Computed values

DFT-r2SCAN gives Sn2P3O10 [P21/m] a Sn 5s partial density of states at the Fermi level per eV per Sn atom of 0.49, a Sn 5p partial density of states at the Fermi level per eV per Sn atom of 0.078, a P 3p partial density of states at the Fermi level per eV per P atom of 0.016 and an O 2p partial density of states at the Fermi level per eV per O atom of 0.054.